Within r2SCAN meta-GGA, Sc2Pt3Ge2 (space group Pbam, No. 55) is found to have a mean interband ε2 from 800 to 2500 nm of 15.

Pd5Pt5Cu2 (space group C2/m) was studied in r2SCAN meta-GGA, where its mean interband ε2 from 800 to 2500 nm equals 69.

NiRh2Cu (space group P4mm, No. 99) was studied in r2SCAN meta-GGA, where its mean interband ε2 from 800 to 2500 nm equals 92.

Within r2SCAN meta-GGA, Zr3Co2RhGa3 (space group P-62m, No. 189) is found to have a mean interband ε2 from 800 to 2500 nm of 21.

Within r2SCAN meta-GGA, V6WGe (space group Amm2, No. 38) is found to have a mean interband ε2 from 800 to 2500 nm of 53.

Within r2SCAN meta-GGA, Ca2RuGa3 (space group P6_3/mmc, No. 194) is found to have a mean interband ε2 from 800 to 2500 nm of 30.

CaGa2Al (space group Pnma, No. 62) was studied in r2SCAN meta-GGA, where its mean interband ε2 from 800 to 2500 nm equals 21.

Sc4CSeS2 (space group P2/m) was studied in r2SCAN meta-GGA, where its mean interband ε2 from 800 to 2500 nm equals 11.